Calculated properties

## InHf₄N₃ in P6₃/mmc
DFT (r2SCAN) results
density of states at the Fermi energy including spin-orbit interaction: 0.21 per eV per atom

## TaCo₂Ni in P4/mmm
DFT (r2SCAN) results
density of states at the Fermi energy including spin-orbit interaction: 0.26 per eV per atom
binding energy per atom relative to free atoms (SOC included): 5.51 eV per atom

## MgRhPt in Imma
DFT (r2SCAN) results
density of states at the Fermi energy including spin-orbit interaction: 0.51 per eV per atom
binding energy per atom relative to free atoms (SOC included): 4.48 eV per atom

## Sc4Ru5Sn in P4/mmm
DFT (r2SCAN) results
density of states at the Fermi energy including spin-orbit interaction: 0.55 per eV per atom

## YSnGe in Cmcm
DFT (r2SCAN) results
density of states at the Fermi energy including spin-orbit interaction: 0.40 per eV per atom

## Hf₄CN in I4₁md
DFT (r2SCAN) results
density of states at the Fermi energy including spin-orbit interaction: 0.43 per eV per atom
binding energy per atom relative to free atoms (SOC included): 7.13 eV per atom

## Ni2ZrSn in Fm-3m
DFT (r2SCAN) results
density of states at the Fermi energy including spin-orbit interaction: 0.51 per eV per atom

## Sr2Rh4SnGe3 in P-4m2
DFT (r2SCAN) results
density of states at the Fermi energy including spin-orbit interaction: 0.46 per eV per atom